Computed values

compound	space group	functional	volume by the RPA [Å³ per atom]
orthorhombic Mg4Si2O7(OH)2·H2O	#44	the RPA on the volume (on r²SCAN's orbitals)	11.61